First-principles data

With DFT (PBEsol), we obtain for CdScAu (space group P-62m) an atomic volume of 19.4 Å³/atom. Calculations on C13H24OS2 (space group P21, no. 4) with r2SCAN+rVV10 yield a heat of formation of -0.17 eV/atom. Calculations on KBiCuBr6 (space group C2, no. 5) with r2SCAN+rVV10 yield an electron effective mass m_n* (density of states) of 6.0 m_e, an effective conduction band density of states (300 K) of 3.7e+20 cm^-3, an energy difference from the first conduction band to the next with the same spin of 2.59 eV, a m_h* of 7.5 m_e, a m_dh* of 9.4 m_e and a valence band effective density of states N_v at 300 K of 7.2e+20 cm^-3. Calculations on YZrPd2 (space group P4/mmm, no. 123) with r2SCAN meta-GGA yield an Y 4d orbital occupancy per atom of 2.0, an Y 4d-band center vs. E_F (occupied states) of -2.19 eV, a Zr 4d orbital occupancy per atom of 2.9, a Zr 4d-band center vs. E_F (occupied states) of -2.71 eV, a Pd 4d orbital occupancy per atom of 9.2 and a Pd 4d-band center vs. E_F (occupied states) of -3.68 eV.